PET-OMat-S (machine-learned potential) run on ZrTiFe2H2 in #12 finished: GH = 59.84 GPa, Young's modulus (Voigt–Reuss–Hill average) = 158.5 GPa, maximum phonon frequency at Γ (simulation cell) = 1220 cm-1, excess enthalpy over a mechanical mixture of Pmma TiFeH and Pmma ZrFeH = 22.39 meV/atom, Hill-averaged Poisson ratio = 0.324, longitudinal acoustic velocity (polycrystalline average) = 5.853 km s⁻¹
MACE-MPA-0 (machine-learned potential) run on Rb2Li2PbO4 in #12 finished: GH = 25.59 GPa, Young's modulus (Voigt–Reuss–Hill average) = 66.77 GPa, Hill-averaged Poisson ratio = 0.304, longitudinal acoustic velocity (polycrystalline average) = 4.057 km s⁻¹, transverse acoustic velocity vT in polycrystalline form = 2.151 km s⁻¹, θD from the mean sound velocity = 288.9 K
SevenNet-0 (machine-learned potential) run on Na2MgCdF6 in #146 finished: GH = 24.07 GPa, Young's modulus (Voigt–Reuss–Hill average) = 62.89 GPa, C11 = 94.27 GPa, C12 = 44.13 GPa, C13 = 36.46 GPa, C33 = 71.61 GPa
PET-MAD-S 1.6 (machine-learned potential) run on CaTiPt2Al in #119 finished: GH = 37.60 GPa, Young's modulus (Voigt–Reuss–Hill average) = 100.8 GPa, C11 = 132.9 GPa, C12 = 85.50 GPa, C13 = 87.06 GPa, C33 = 171.6 GPa
GGA-PBEsol run on Sr2GaNbO6 in #87 (remark: doubtful: the cell is unstable against strain in DFT) finished: GH = 60.77 GPa, Young's modulus (Voigt–Reuss–Hill average) = 163.0 GPa, C11 = 288.2 GPa, C12 = 88.35 GPa, C13 = 125.3 GPa, C33 = 290.9 GPa
GGA-PBEsol run on Ba2SrAl2As4 in #12 finished: GH = 24.27 GPa, Young's modulus (Voigt–Reuss–Hill average) = 60.97 GPa, Hill-averaged Poisson ratio = 0.256, longitudinal acoustic velocity (polycrystalline average) = 3.912 km s⁻¹, transverse acoustic velocity vT in polycrystalline form = 2.240 km s⁻¹, θD from the mean sound velocity = 246.1 K
PET-OMat-S (machine-learned potential) run on Ti2RuCu in #225 finished: GH = 35.94 GPa, Young's modulus (Voigt–Reuss–Hill average) = 100.5 GPa, C11 = 186.4 GPa, C12 = 153.2 GPa, C44 = 59.86 GPa, Hill-averaged Poisson ratio = 0.398
GGA-PBEsol run on ordered Ti2.5Hf0.5Sb in #115 finished: GH = 29.41 GPa, Young's modulus (Voigt–Reuss–Hill average) = 81.91 GPa, C11 = 234.3 GPa, C12 = 73.61 GPa, C13 = 80.37 GPa, C33 = 209.2 GPa
GGA-PBEsol run on Ga2S2Te in #109 finished: GH = 20.02 GPa, Young's modulus (Voigt–Reuss–Hill average) = 48.42 GPa, C11 = 58.91 GPa, C12 = 13.14 GPa, C13 = 13.51 GPa, C33 = 52.08 GPa
GGA-PBEsol run on MnCo4Tl2In in #47 finished: GH = 54.77 GPa, Young's modulus (Voigt–Reuss–Hill average) = 146.3 GPa, largest atomic spin magnetic moment = 3.193 μ_B, Hill-averaged Poisson ratio = 0.336, longitudinal acoustic velocity (polycrystalline average) = 4.324 km s⁻¹, transverse acoustic velocity vT in polycrystalline form = 2.150 km s⁻¹
PET-MAD-S 1.6 (machine-learned potential) run on Pb4SSe2Te in #160 finished: GH = 22.98 GPa, Young's modulus (Voigt–Reuss–Hill average) = 59.27 GPa, C11 = 76.04 GPa, C12 = 26.72 GPa, C13 = 37.96 GPa, C33 = 64.97 GPa
PET-OMAD-S (machine-learned potential) run on ordered Nb3Mo0.5W1.5 in #38 finished: GH = 54.89 GPa, Young's modulus (Voigt–Reuss–Hill average) = 150.6 GPa, maximum phonon frequency at Γ (simulation cell) = 228.2 cm-1, excess enthalpy over a mechanical mixture of I4/mmm Nb3Mo2 and I4/mmm Nb3W2 = -0.061 meV/atom, Hill-averaged Poisson ratio = 0.371, longitudinal acoustic velocity (polycrystalline average) = 4.733 km s⁻¹
PET-OMat-S (machine-learned potential) run on V9Ti2Re in #65 finished: GH = 22.02 GPa, Young's modulus (Voigt–Reuss–Hill average) = 63.18 GPa, maximum phonon frequency at Γ (simulation cell) = 262.9 cm-1, excess enthalpy over a mechanical mixture of P4/mmm V3Re and P4/mmm V3Ti = -3.371 meV/atom, Hill-averaged Poisson ratio = 0.435, longitudinal acoustic velocity (polycrystalline average) = 5.119 km s⁻¹
r2SCAN meta-GGA run on marcasite FeTe2 in #58, at 4.5 GPa finished: GH = 88.87 GPa, Young's modulus (Voigt–Reuss–Hill average) = 213.7 GPa, Hill-averaged Poisson ratio = 0.202, longitudinal acoustic velocity (polycrystalline average) = 5.295 km s⁻¹, transverse acoustic velocity vT in polycrystalline form = 3.236 km s⁻¹
SevenNet-l3i5+D3(BJ) (machine-learned potential) run on Cd6S2Te3Se in #1 finished: GH = 12.03 GPa, Young's modulus (Voigt–Reuss–Hill average) = 33.26 GPa, Hill-averaged Poisson ratio = 0.382, longitudinal acoustic velocity (polycrystalline average) = 3.385 km s⁻¹, transverse acoustic velocity vT in polycrystalline form = 1.480 km s⁻¹, θD from the mean sound velocity = 159.7 K
PET-MAD-S 1.6 (machine-learned potential) run on SrCu2Al in #166 finished: GH = 27.07 GPa, Young's modulus (Voigt–Reuss–Hill average) = 69.36 GPa, C11 = 134.1 GPa, C12 = 46.06 GPa, C13 = 19.25 GPa, C33 = 70.75 GPa
MACE-MPA-0 (machine-learned potential) run on ScRu2P2 in #139 finished: GH = 60.45 GPa, Young's modulus (Voigt–Reuss–Hill average) = 161.9 GPa, C11 = 287.5 GPa, C12 = 114.6 GPa, C13 = 116.3 GPa, C33 = 245.8 GPa
rVV10 run on Se4O9 in #148 finished: GH = 18.48 GPa, Young's modulus (Voigt–Reuss–Hill average) = 47.79 GPa, C11 = 95.97 GPa, C12 = 27.69 GPa, C13 = 15.28 GPa, C33 = 54.55 GPa
PET-MAD-S 1.6 (machine-learned potential) run on NbV2MoB4 in #38 finished: GH = 191.5 GPa, Young's modulus (Voigt–Reuss–Hill average) = 452.7 GPa, Hill-averaged Poisson ratio = 0.182, longitudinal acoustic velocity (polycrystalline average) = 8.416 km s⁻¹, transverse acoustic velocity vT in polycrystalline form = 5.249 km s⁻¹, θD from the mean sound velocity = 800.0 K
r2SCAN meta-GGA run on In2Al2P3Sb in #8, on the lattice of Ga2Al2P3Sb finished: GH = 35.72 GPa, Young's modulus (Voigt–Reuss–Hill average) = 96.31 GPa, Hill-averaged Poisson ratio = 0.348, longitudinal acoustic velocity (polycrystalline average) = 5.756 km s⁻¹, transverse acoustic velocity vT in polycrystalline form = 2.779 km s⁻¹
GGA-PBEsol run on In4Al3As2Bi5 in #160 finished: GH = 17.43 GPa, Young's modulus (Voigt–Reuss–Hill average) = 46.02 GPa, C11 = 67.07 GPa, C12 = 32.27 GPa, C13 = 27.09 GPa, C33 = 77.45 GPa
GGA-PBEsol run on Sr2GaSiN in #11 finished: GH = 35.26 GPa, Young's modulus (Voigt–Reuss–Hill average) = 86.97 GPa, maximum phonon frequency at Γ (simulation cell) = 617.3 cm-1, Hill-averaged Poisson ratio = 0.233, longitudinal acoustic velocity (polycrystalline average) = 4.891 km s⁻¹, transverse acoustic velocity vT in polycrystalline form = 2.885 km s⁻¹
rev-vdW-DF2 run on SnSeS in P-4m2 finished: GH = 12.68 GPa, Young's modulus (Voigt–Reuss–Hill average) = 33.03 GPa, C11 = 83.78 GPa, C12 = 9.09 GPa, C13 = 18.78 GPa, C33 = 25.07 GPa
PET-OMat-S (machine-learned potential) run on Ni3Fe2Co2 in Imm2 finished: GH = 81.39 GPa, Young's modulus (Voigt–Reuss–Hill average) = 211.2 GPa, Hill-averaged Poisson ratio = 0.297, longitudinal acoustic velocity (polycrystalline average) = 5.691 km s⁻¹, transverse acoustic velocity vT in polycrystalline form = 3.058 km s⁻¹, θD from the mean sound velocity = 456.3 K